First-principles data

RbBa4Sb3O in I4/mcm | MPB, on r²SCAN with the gap of HSE06 | lower wavelength bound of a waveguide's anomalous-dispersion regime 1030 nm